Computed values

Hf2Ta2C3 (C2/m), (001) surface, ending in Ta over C by r²SCAN => surface energy σ 2.52 J/m^2
Ti3SiCN (P-3m1), neutral C vacancy, 48-atom cell, from the pure elements by HSE06 (remark: doubtful: it includes the strain energy of another functional's geometry) => formation energy 2.55 eV
cubic zinc thioindate (Fd3̄m), F replacing S (F_{S}), in the growth environment that most promotes this defect by r2SCAN with HSE06 band edges => formation energy (charge +1, Fermi level at VBM) -1.26 eV, formation energy (charge 0, Fermi level at VBM) 1.09 eV
Ir₄Co₂Fe₃ (C2/m) by r²SCAN => mean Fe Bader volume 9.8 Å^3, mean Co Bader volume 10.2 Å^3, mean Ir Bader volume 16.7 Å^3
ordered In₀.₇₅Ga₀.₂₅Te₀.₂₅S₀.₇₅ (Pm), (001) in-plane biaxial strain of +1% by PBEsol (remark: doubtful) => average high-frequency dielectric constant 12.50, direction-averaged n(0) 3.536
PuAuBi₂O₈ (P1̄) by r²SCAN => electron effective mass along an axis tilted 4 degrees from [101̄] 1.1 m_0, electron effective mass along an axis tilted 21 degrees from [11̄1] 2.3 m_0, electron effective mass along an axis tilted 24 degrees from [110] 2.9 m_0
MgIBr (C2/m) by r2SCAN+rVV10 => C11 20.8 GPa, C12 9.6 GPa, C13 12.1 GPa, C22 56.7 GPa, C23 13.4 GPa, C33 43.9 GPa
Rh₂TiSc (P4/mmm) by r²SCAN => imaginary part of the interband dielectric function at 3 eV 15, imaginary part of the interband dielectric function at 5 eV 13
4H-carborundum, pair made of Cl replacing C and the C vacancy (Cl_{C}–V_{C}) by HSE06 (remark: Cl_C–v_C(+5) may not be converged; shallow levels aren't counted) => highest stable charge state 5 e
SnHf₃Sr₄O₁₂ (P1̄), H interstitial defect (Hᵢ) by HSE06 => transition level ε(1+/1-) measured from the VBM 4.25 eV, transition level ε(1+/1-) measured down from the CBM 1.67 eV
WTi (I4/mmm) by r²SCAN => (ρλ)_max (worst transport axis) 12.2 ×10⁻¹⁶ Ω m²
MoTaFeO₆ (P4₂nm) by HSE06 => calculated band gap 1.39 eV
GeO2 (R32) by r²SCAN => energy above the convex hull 118 meV per atom, cohesion energy 4.89 eV atom⁻¹, density 3.07 g/cm^3 [experimental value: GeO2 (amorphous): density = 3.647 g/cm³; GeO2 (phase not stated): cohesive energy = 5.01 eV per atom (heats of formation)]
CuPd₆Co₂ (P6̄m2) by r²SCAN => largest on-site spin moment (sphere-integrated) 2.26 μB, avg. spin splitting (VBM − 1 eV to VBM) 0.005 eV, average spin splitting within 1 eV above the conduction band minimum 0.004 eV, maximum spin polarisation of the current 0.0 %, stabilization energy of the best altermagnetic state over the best competing magnetic state -2.0 meV per magnetic atom
NaMnAsO4 (I-4), spins 120° spiral by PBEsol+U => calculated band gap 2.21 eV
Mg₅Sc₂Y (I4/mmm) by r²SCAN => ⟨q_Bader⟩(Y) 0.88 e, ⟨q_Bader⟩(Sc) 0.89 e, ⟨q_Bader⟩(Mg) -0.53 e
PaCl5 (C2/c), holes by r2SCAN+SOC => S at carrier concentration 1e+18 cm⁻³ and T = 300 K 629 μV K⁻¹, S at carrier concentration 1e+19 cm⁻³ and T = 300 K 431 μV K⁻¹, S at carrier concentration 1e+20 cm⁻³ and T = 300 K 241 μV K⁻¹
Y2NiSb2 (P63/mmc) by r²SCAN => volume-normalised absorption cross-section of a small spherical particle in water over 400–700 nm 14 μm²/μm³, volume-normalised absorption cross-section of a small spherical particle in water over 700–1350 nm 5.6 μm²/μm³
Ga₂Ir₂Na (P4/mbm) by r²SCAN => R(450 nm) 49 %, R(550 nm) 48 %, R(633 nm) 51 %, R(650 nm) 52 %
RhSbSe (Pca2₁) by r²SCAN => electric field gradient Vzz at Rh -4.02 ×10²¹ V/m², electric field gradient asymmetry η at the rhodium nucleus 0.06, electric field gradient Vzz at Sb 34.9 ×10²¹ V/m², electric field gradient asymmetry η at the antimony nucleus 0.04, modulus of the antimony nuclear quadrupole coupling e²Qq/h 458 MHz, highest Sb NQR frequency 137 MHz
AuPd (Pmma) by r²SCAN => g(EF) 0.56 per eV per atom
PbAs₂Se₄ (R3̄m) by HSE06 => calculated smallest direct gap 0.85 eV, calculated electronic band gap Eg with SOC included 0.73 eV, calculated SOC-corrected minimum direct gap 0.73 eV
TlLiHPO₃ (C2), C replacing O (C_{O}), Wyck. 4c, x/a = 0.14, y/b = 0.19, z/c = 0.27 by HSE06 => transition level ε(4+/3+) measured from the VBM 0.08 eV, transition level ε(4+/3+) measured down from the CBM 5.06 eV, transition level ε(3+/2+) measured from the VBM 0.83 eV, transition level ε(3+/2+) measured down from the CBM 4.31 eV, transition level ε(2+/1+) measured from the VBM 1.54 eV, transition level ε(2+/1+) measured down from the CBM 3.60 eV
ZrHf₃CN₃ (Pm3̄m) by HSE06 => N(E) within ~0.2 eV of EF 0.206 states/eV per atom